Task: estimate the DFT-HSE06 result for K1 Na1 Nd1 O5 Ta1 in P4/nmm, tetragonal.
Answer: electronic dielectric constant 3.11, refraction index 1.76, birefringence 0.044, reflectance in the transparent region below the gap 0.076 and electronic polarizability 13.4 Å³ per formula unit

Q: What does r2SCAN+U give for Mo2 O11 V2 in P1, triclinic?
A: The electronic dielectric constant is 4.95, the lowest optic-mode frequency ω$_{opt}$,min is 59 cm⁻¹, the highest phonon frequency at Γ with the non-analytical term correction is 1043 cm⁻¹, the maximum principal refractive index n$_{max}$ is 2.38 and the largest principal component of the Born dynamical charge on molybdenum is 9.99 e.

Q: What does DFT-HSE06 give for Al1 Cd1 Cl4 in P$\bar{1}$, triclinic?
A: The electronic dielectric constant is 2.99, the refraction index is 1.73, the birefringence is 0.047, the reflectance in the transparent region below the gap is 0.071 and the electronic polarizability is 15.2 Å³ per formula unit.

Task: estimate the DFT-r2SCAN result for Be2Ga2O5 in Ima2.
Answer: electronic dielectric constant 3.69, min. optical phonon freq. (Γ point) 110 cm⁻¹ and highest phonon frequency at Γ with the non-analytical term correction 1023 cm⁻¹

Task: estimate the DFT-HSE06 result for Co1 Nd2 O6 Pt1 in P2$_{1}$/c, monoclinic.
Answer: electronic dielectric constant 5.34, refraction index 2.31, birefringence 0.047, reflectance in the transparent region below the gap 0.157 and electronic polarizability 17.4 Å³ per formula unit

Task: estimate the DFT-r2SCAN result for pseudowollastonite-type BaGeO3 in C2/c.
Answer: electronic dielectric constant 2.91, ionic part of the relative permittivity 5.37, refraction index 1.70, birefringence 0.061, reflectance in the transparent region below the gap 0.068 and electronic polarizability 8.48 Å³ per formula unit
In the lab, BaGeO3 (hexagonal) shows a refractive index of 1.678 (at 589 nm, least principal value).

Task: estimate the DFT-r2SCAN result for monoclinic WO$_{3}$ in P2$_{1}$/c, monoclinic.
Answer: electronic dielectric constant 5.32, min. optical phonon freq. (Γ point) 36 cm⁻¹, highest phonon frequency at Γ with the non-analytical term correction 1075 cm⁻¹ and average frequency of the IR-active modes 100 cm⁻¹
Experiment gives WO3 (P21/c) an electronic permittivity of 5 (300 K).

Task: estimate the DFT-HSE06 result for Ca1 O3 Sn1 in Imma, orthorhombic.
Answer: electronic dielectric constant 3.72, refraction index 1.93, birefringence 0.017, reflectance in the transparent region below the gap 0.100 and electronic polarizability 7.10 Å³ per formula unit

Q: What does DFT-HSE06 give for Ba2 S4 Sn1 in Ama2, orthorhombic?
A: The electronic dielectric constant is 4.57, the refraction index is 2.14, the birefringence is 0.082, the reflectance in the transparent region below the gap is 0.132 and the electronic polarizability is 27.2 Å³ per formula unit.

Task: estimate the DFT-r2SCAN result for B2 Ba1 F8 in C2/m, monoclinic.
Answer: electronic dielectric constant 2.01, ionic part of the relative permittivity 4.60, refraction index 1.42, birefringence 0.015, reflectance in the transparent region below the gap 0.030 and electronic polarizability 8.34 Å³ per formula unit

Q: What does DFT-HSE06 give for PbSe in Cmcm?
A: The electronic dielectric constant is 14.6, the refraction index is 3.82, the birefringence is 0.854, the reflectance in the transparent region below the gap is 0.342 and the electronic polarizability is 11.1 Å³ per formula unit.
Experiment gives PbSe (Fm-3m) a refractive index of 4.6 (at 3000 nm). Experiment gives PbSe (cubic, Fm-3m) an electronic permittivity of 24.

Task: estimate the PBE+U result for Fe1 Gd1 O3 in Pnma, orthorhombic.
Answer: electronic dielectric constant 6.62

Q: What does DFT-r2SCAN give for B3 Cs1 Ge1 O7 in Pna2$_{1}$, orthorhombic?
A: The electronic dielectric constant is 2.52, the ionic part of the relative permittivity is 3.00, the refraction index is 1.59, the birefringence is 0.043, the reflectance in the transparent region below the gap is 0.051 and the electronic polarizability is 13.3 Å³ per formula unit.

Task: estimate the DFT-HSE06 result for wolframite-type InVO$_{4}$ in P2/c, monoclinic.
Answer: electronic dielectric constant 5.47, refraction index 2.34, birefringence 0.163, reflectance in the transparent region below the gap 0.161 and electronic polarizability 9.41 Å³ per formula unit

Task: estimate the DFT-HSE06 result for RbFe3(SeO4)2(OH)6 in R-3m.
Answer: electronic dielectric constant 3.22, refraction index 1.80, birefringence 0.072, reflectance in the transparent region below the gap 0.081 and electronic polarizability 29.2 Å³ per formula unit

Task: estimate the DFT-HSE06 result for Au1 O6 Pt1 Te1 in C2/c, monoclinic.
Answer: electronic dielectric constant 6.20, refraction index 2.49, birefringence 0.279, reflectance in the transparent region below the gap 0.182 and electronic polarizability 17.4 Å³ per formula unit

Task: estimate the DFT-HSE06 result for Na1 O8 Pr1 Se2 in P$\bar{1}$, triclinic.
Answer: electronic dielectric constant 2.82, refraction index 1.68, birefringence 0.061, reflectance in the transparent region below the gap 0.064 and electronic polarizability 15.4 Å³ per formula unit

Q: What does DFT-HSE06 give for Ba3 O9 Sc2 W1 in P$\bar{3}$m1, trigonal?
A: The electronic dielectric constant is 4.29, the refraction index is 2.07, the birefringence is 0.012, the reflectance in the transparent region below the gap is 0.122 and the electronic polarizability is 26.2 Å³ per formula unit.

Task: estimate the DFT-HSE06 result for Cd1 Mg1 S2 in Cm, monoclinic.
Answer: electronic dielectric constant 4.38, refraction index 2.09, birefringence 0.008, reflectance in the transparent region below the gap 0.125 and electronic polarizability 12.1 Å³ per formula unit

Task: estimate the DFT-HSE06 result for As1 Ba1 in P$\bar{6}$2m, hexagonal.
Answer: electronic dielectric constant 6.99, refraction index 2.64, birefringence 0.436, reflectance in the transparent region below the gap 0.203 and electronic polarizability 11.4 Å³ per formula unit

Task: estimate the DFT-r2SCAN result for Au3 Sb4 Tm3 in I$\bar{4}$3d, cubic.
Answer: electronic dielectric constant 23.0, ionic part of the relative permittivity 8.74, refraction index 4.80, birefringence 0.000, reflectance in the transparent region below the gap 0.429 and electronic polarizability 49.6 Å³ per formula unit

Q: What does r2SCAN and r2SCAN+rVV10 give for I5 K1 Sn2 in I4/mcm, tetragonal (remark: has imaginary modes)?
A: The electronic dielectric constant is 6.05, the refraction index is 2.46, the birefringence is 0.346, the reflectance in the transparent region below the gap is 0.178, the electronic polarizability is 45.2 Å³ per formula unit and the maximum polar-mode LO frequency ω$_{LO}$ is 150 cm⁻¹.

Q: What does DFT-HSE06 give for Mo1 O6 Y2 in I4$_{1}$/acd, tetragonal?
A: The electronic dielectric constant is 4.04, the refraction index is 2.01, the birefringence is 0.015, the reflectance in the transparent region below the gap is 0.113 and the electronic polarizability is 13.9 Å³ per formula unit.

Task: estimate the DFT-HSE06 result for La2 S2 Se1 in Immm, orthorhombic.
Answer: electronic dielectric constant 5.00, refraction index 2.24, birefringence 0.125, reflectance in the transparent region below the gap 0.146 and electronic polarizability 22.5 Å³ per formula unit

Task: estimate the DFT-HSE06 result for Mn1 Se2 Zn1 in P3m1, trigonal.
Answer: electronic dielectric constant 5.70, refraction index 2.39, birefringence 0.009, reflectance in the transparent region below the gap 0.168 and electronic polarizability 13.9 Å³ per formula unit

Q: What does DFT-HSE06 give for Fe1 O4 P1 in Pbca, orthorhombic?
A: The electronic dielectric constant is 2.69, the refraction index is 1.64, the birefringence is 0.048, the reflectance in the transparent region below the gap is 0.059 and the electronic polarizability is 8.20 Å³ per formula unit.
When Fe1 O4 P1 (phase not stated) is measured, the refractive index is 1.75 (at 589 nm, middle principal value).

Q: What does r2SCAN+rVV10 shifted to the HSE06 gap give for Br2 I1 Zr1 in Ama2, orthorhombic?
A: The electronic dielectric constant is 12.8, the double refraction at long wavelengths is 3.284, the birefringence (λ = 589 nm) is 1.922, the lowest photon energy with direct absorption coefficient α$_{dir}$ ≥ 1 μm⁻¹ is 0.95 eV and the calculated absorption edge offset above E$_{g}$ is 0.23 eV.

Task: estimate the DFT-HSE06 result for Na2 O5 Si2 in P2$_{1}$/c, monoclinic.
Answer: electronic dielectric constant 2.26, refraction index 1.50, birefringence 0.015, reflectance in the transparent region below the gap 0.040 and electronic polarizability 8.22 Å³ per formula unit
In experiments on it, the refractive index is 1.5 (monoclinic, at 589 nm, least principal value).

Q: What does DFT-HSE06 give for C$_{4}$H$_{6}$ClLiN$_{2}$ in Pca2$_{1}$, orthorhombic?
A: The electronic dielectric constant is 2.24, the refraction index is 1.50, the birefringence is 0.135, the reflectance in the transparent region below the gap is 0.040 and the electronic polarizability is 11.9 Å³ per formula unit.

Task: estimate the DFT-r2SCAN result for Nd2 Pb1 Se8 Si2 in Cc, monoclinic.
Answer: electronic dielectric constant 7.22

Task: estimate the r2SCAN and PBEsol+U result for Mg1 Mn2 Se3 in Immm, orthorhombic.
Answer: electronic dielectric constant 8.32, ionic part of the relative permittivity 14.7, refraction index 2.89, birefringence 0.022, reflectance in the transparent region below the gap 0.235 and electronic polarizability 20.5 Å³ per formula unit

Q: What does DFT-HSE06 give for double perovskite Ca$_{2}$GaTaO$_{6}$?
A: The electronic dielectric constant is 3.97, the refraction index is 1.99, the birefringence is 0.014, the reflectance in the transparent region below the gap is 0.110 and the electronic polarizability is 13.6 Å³ per formula unit.